Calculated properties

SrGa2P2 [R-3m], holes; r²SCAN with spin–orbit coupling (remark: The undoped crystal's own electrons and holes change the coefficient by 10 μV/K or more up to 10¹⁸ per cm³ at 600 K and up to 10¹⁹ at 900 K, and the second set's often at heavier doping and lower temperature too. Those values hang on the gap, and on giving electrons and holes the same relaxation time. r2SCAN usually makes a gap too narrow. HSE06 gives these bands a gap of 0.56 eV); largest ratio of power factor to scattering time at 300 K: 2.2 ×10¹⁰ W/(m K² s); largest ratio of power factor to scattering time at 600 K: 6.0 ×10¹⁰ W/(m K² s); largest ratio of power factor to scattering time at 900 K: 11 ×10¹⁰ W/(m K² s)
Hg2BeTe3 [Cmc21], vacancy on the Be sublattice, Δμ at the growth limit of lowest defect ΔH_f; r²SCAN+rVV10 with HSE06 band edges (remark: further charges may be stable); ΔH_f (E_F = E_VBM + E_g/2): 0.22 eV
tetragonal YSi2(001) on a hexagonal MoS2(0001) substrate; r²SCAN+rVV10 with HSE06 band edges (remark: this method failed a lab check: a barrier's change between two metals on one substrate); Schottky barrier height for electrons: 0.39 eV; Schottky barrier height for holes: 1.05 eV
Pt4S3Se5 [Cm], sheet, 1 layer; rVV10; cleavage energy: 0.51 J m-2